First-principles data

compound	symmetry	functional	remark	result
tetragonal Pd2UGe2	I4/mmm, No. 139	BEEF-vdW	not the ground state	conventional cell volume (Z = 2) 189.0 Å³
tetragonal Al4Pd8Ca	I4/mmm, No. 139	DFT (r2SCAN)	-	unit-cell volume 407.4 Å³; number of formula units Z 2; volume per atom 15.67 Å³